Cs2La2CeS6 [C2/m, #12], at T = 600 K
functional: r2SCAN+rVV10
median speed of heat-carrying phonons along the lowest-κ direction: 1.2 km s⁻¹
median lifetime of the phonons responsible for heat conduction along the hardest heat-flow direction: 5.2 ps

BaGe(BO3)2 [R-3, #148], at T = 300 K
functional: r²SCAN
v_median of heat carriers along the axis of largest κ: 2.5 km s⁻¹
median lifetime of heat-carrying phonons along the direction of highest thermal conductivity: 11 ps

NaZn(CO3)(OH) [Pc, #7], at T = 300 K
functional: r²SCAN
median speed of heat-carrying phonons along the lowest-κ direction: 1.5 km s⁻¹

magnesium metavanadate (MgV2O6) [C2/c, #15], at T = 300 K
functional: r²SCAN
median speed of heat-carrying phonons along the lowest-κ direction: 1.8 km s⁻¹
median lifetime of the phonons responsible for heat conduction along the hardest heat-flow direction: 3.9 ps

Mg2TaN3 [C2/c, #15], at T = 600 K
functional: r²SCAN
median speed of heat-carrying phonons along the lowest-κ direction: 2.4 km s⁻¹
median lifetime of the phonons responsible for heat conduction along the hardest heat-flow direction: 16 ps

Cs2Al2O(PO4)2 [P-1, #2], at T = 300 K
functional: r²SCAN
median group velocity vg of the heat carriers: 2.2 km s⁻¹
κ-weighted median phonon relaxation time: 1.2 ps

ScUS3 [Cmcm, #63], at T = 300 K
functional: r²SCAN
v_median of heat carriers along the axis of largest κ: 1.9 km s⁻¹
median lifetime of heat-carrying phonons along the direction of highest thermal conductivity: 11 ps

α-LiAlO2 [R-3m], at 300 K
functional: r²SCAN
median speed of heat-carrying phonons along the lowest-κ direction: 4.1 km s⁻¹
median lifetime of the phonons responsible for heat conduction along the hardest heat-flow direction: 4.9 ps

Na4Ga3Ge3O12(BH4) [P-43n], at 300 K
functional: r²SCAN
median group velocity vg of the heat carriers: 2.4 km s⁻¹

La2CuP2O [C2/m, #12], at T = 600 K
functional: r²SCAN
median speed of heat-carrying phonons along the lowest-κ direction: 1.8 km s⁻¹
median lifetime of the phonons responsible for heat conduction along the hardest heat-flow direction: 7.1 ps

Cs2LiLa(BO3)2 [Pbcm], at 300 K
functional: r²SCAN
median group velocity vg of the heat carriers: 1.7 km s⁻¹

GeSeS [Pmm2, #25], at T = 600 K
functional: r2SCAN+rVV10
v_median of heat carriers along the axis of largest κ: 3.8 km s⁻¹
median lifetime of heat-carrying phonons along the direction of highest thermal conductivity: 4.6 ps

ordered WSe0.5S1.5 [P-6m2, #187], at T = 300 K
functional: r2SCAN+rVV10
median speed of heat-carrying phonons along the lowest-κ direction: 1.3 km s⁻¹
median lifetime of the phonons responsible for heat conduction along the hardest heat-flow direction: 110 ps

1T-zirconium disulfide, at T = 300 K
functional: r2SCAN+rVV10
median speed of heat-carrying phonons along the lowest-κ direction: 1.8 km s⁻¹
median lifetime of the phonons responsible for heat conduction along the hardest heat-flow direction: 63 ps

cesium manganese bromide (CsMnBr3) [P6_3/mmc, #194], at T = 300 K
functional: r2SCAN+U+rVV10
v_median of heat carriers along the axis of largest κ: 1.7 km s⁻¹
median lifetime of heat-carrying phonons along the direction of highest thermal conductivity: 2.1 ps

Ba2VO(PO4)2 [C2/c, #15], at T = 300 K
functional: r2SCAN+U
median speed of heat-carrying phonons along the lowest-κ direction: 1.7 km s⁻¹
median lifetime of the phonons responsible for heat conduction along the hardest heat-flow direction: 3.0 ps

Ga2Al2Sb2O9 [Pbam, #55], at T = 600 K
functional: r²SCAN
median group velocity vg of the heat carriers: 3.1 km s⁻¹

MgAu2F8 [P2_1/c, #14], at T = 300 K
functional: r²SCAN
v_median of heat carriers along the axis of largest κ: 1.3 km s⁻¹
median lifetime of heat-carrying phonons along the direction of highest thermal conductivity: 7.2 ps

LaV3O9 [P21/m], at 600 K
functional: r²SCAN
v_median of heat carriers along the axis of largest κ: 2.0 km s⁻¹
median lifetime of heat-carrying phonons along the direction of highest thermal conductivity: 0.61 ps

NaEr(SO4)2 [P2_1/m, #11], at T = 300 K
functional: r²SCAN
median speed of heat-carrying phonons along the lowest-κ direction: 1.4 km s⁻¹
median lifetime of the phonons responsible for heat conduction along the hardest heat-flow direction: 11 ps

YbBi2O4Br [P4/mmm, #123], at T = 300 K
functional: r²SCAN
v_median of heat carriers along the axis of largest κ: 1.9 km s⁻¹
median lifetime of heat-carrying phonons along the direction of highest thermal conductivity: 14 ps

TlCuHfS3 [Cmcm], at 300 K
functional: r²SCAN
median speed of heat-carrying phonons along the lowest-κ direction: 1.3 km s⁻¹
median lifetime of the phonons responsible for heat conduction along the hardest heat-flow direction: 13 ps

γ-barium metaphosphate, at T = 300 K
functional: r²SCAN
median group velocity vg of the heat carriers: 2.0 km s⁻¹

BaSrAuN [Cmcm], at 300 K
functional: r2SCAN+rVV10
median speed of heat-carrying phonons along the lowest-κ direction: 1.3 km s⁻¹
median lifetime of the phonons responsible for heat conduction along the hardest heat-flow direction: 18 ps

magnesium telluride (MgTe) [R-3m, #166], at T = 600 K
functional: r2SCAN+rVV10
v_median of heat carriers along the axis of largest κ: 1.5 km s⁻¹
median lifetime of heat-carrying phonons along the direction of highest thermal conductivity: 12 ps